{"compound": "tetragonal Ta2Se (tantalum selenide)", "space_group": "P4/nmm", "method": "r2SCAN+rVV10", "sliding barrier ΔE_slide [meV/Å^2]": 7.86}